Within PBEsol, harmonic, CsLi3Cd2Se4 (space group I-4m2) is found to have a zero-point energy by PBEsol of 30.0 meV per atom and a vibrational entropy at 298 K by PBEsol of 379 J/(mol K).